Calculated properties

We ran r2SCAN+rVV10 on Be2SiTe4 (I-4) and found that its bulk modulus is 47 GPa. When monoclinic CsLaN$_4$H$_8$ (Cc) is calculated with r2SCAN meta-GGA, the calculated least direct gap is 3.23 eV.